DFT results

rhombohedral TiW4 (space group R-3m) (constrained to the TiTa4 lattice) was studied in DFT (r2SCAN), where its mean distance to the nearest neighbour equals 2.802 Å and its mean distance from the W site to its 8 nearest neighbours equals 2.845 Å.
Within DFT (r2SCAN), monoclinic ordered SrZn0.5Cd0.5OSe (space group Cm) (constrained to the Sr2ZnCdO2Te2 lattice) is found to have a mean distance to the nearest neighbour of 2.304 Å and a mean distance from the Se site to its 2 nearest neighbours of 2.685 Å.
Within DFT (r2SCAN), cubic Ru2AlSi (space group Fm-3m) (+1% strain along [110], no Poisson relaxation) is found to have a mean distance to the nearest neighbour of 2.540 Å, a shortest distance from Ru to its first shell of neighbours of 2.539 Å and a longest distance from Ru to its first shell of neighbours of 2.560 Å.
Within r2SCAN+D3(BJ), trigonal ordered NbTe0.25S1.75 (space group P3m1) (under +2.25% shear between [11-20] and [0001]) is found to have a mean distance to the nearest neighbour of 2.493 Å, a shortest distance from Nb to its first shell of neighbours of 2.460 Å and a longest distance from Nb to its first shell of neighbours of 2.791 Å.
monoclinic Sr3Ca3Pt3Ag2Au (space group C2) (+2.4% biaxial strain parallel to (100), zero out-of-plane strain) was studied in DFT (r2SCAN), where its mean distance to the nearest neighbour equals 2.984 Å, its shortest distance from Ag to its first shell of neighbours equals 2.811 Å and its longest distance from Ag to its first shell of neighbours equals 3.461 Å.
Within DFT (r2SCAN), the monoclinic Sr2ScZrO6(010) surface (space group P21/c) (5.8 Å thin film) is found to have a mean distance to the nearest neighbour of 2.087 Å, a distance between the film's outermost nuclei of 4.852 Å and a shortest distance between two atoms of 1.956 Å.
the rhombohedral BaLa2Co(11-20) surface (space group R-3m) (4.0 Å thin film) was studied in DFT (r2SCAN), where its mean distance to the nearest neighbour equals 2.908 Å, its distance between the film's outermost nuclei equals 2.815 Å and its shortest distance between two atoms equals 2.480 Å.
Within DFT (r2SCAN), monoclinic Ag3CuIn2 (space group Pm) (under +2.25% shear between [001] and [010]) is found to have a mean distance to the nearest neighbour of 2.837 Å, a shortest distance from Ag to its first shell of neighbours of 2.813 Å and a longest distance from Ag to its first shell of neighbours of 3.112 Å.
the tetragonal Zr4TiZn(110) surface (space group P4/mmm) (8.7 Å thin film) was studied in DFT (r2SCAN), where its mean distance to the nearest neighbour equals 2.855 Å, its distance between the film's outermost nuclei equals 6.638 Å and its shortest distance between two atoms equals 2.836 Å.
Within DFT (r2SCAN), orthorhombic HfSi (space group Pnma) (constrained to the TiSi lattice) is found to have a mean distance to the nearest neighbour of 2.464 Å and a mean distance from the Hf site to its 7 nearest neighbours of 2.623 Å.
the orthorhombic LaPt(100) surface (space group Cmcm) (5.9 Å thin film) was studied in DFT (r2SCAN), where its mean distance to the nearest neighbour equals 2.880 Å, its distance between the film's outermost nuclei equals 3.789 Å and its shortest distance between two atoms equals 2.826 Å.
Within r2SCAN+D3(BJ), trigonal SnPt2S2Se4 (space group P3m1) (+2.4% strain along [1-100], no Poisson relaxation) is found to have a mean distance to the nearest neighbour of 2.531 Å, a shortest distance from Sn to its first shell of neighbours of 2.592 Å and a longest distance from Sn to its first shell of neighbours of 2.705 Å.
the hexagonal TiAuAl(11-20) surface (space group P63/mmc) (6.6 Å thin film) was studied in DFT (r2SCAN), where its mean distance to the nearest neighbour equals 2.681 Å, its distance between the film's outermost nuclei equals 4.736 Å and its shortest distance between two atoms equals 2.552 Å.
Within DFT (r2SCAN), hexagonal PdTe (under +1.12% shear between [1-100] and [0001]) is found to have a mean distance to the nearest neighbour of 2.798 Å, a shortest distance from Te to its first shell of neighbours of 2.796 Å and a longest distance from Te to its first shell of neighbours of 2.824 Å.
Within r2SCAN+rVV10, Ga2STe2 (space group R-3m) (on the lattice of Sb2STe2) is found to have a mean distance to the nearest neighbour of 2.767 Å and a mean distance from the Ga site to its 6 nearest neighbours of 2.823 Å.
stannite Cu2ZnGeS4 (under +4.5% shear between [001] and [100]) was studied in DFT (r2SCAN), where its mean distance to the nearest neighbour equals 2.270 Å, its shortest distance from Ge to its first shell of neighbours equals 2.246 Å and its longest distance from Ge to its first shell of neighbours equals 2.265 Å.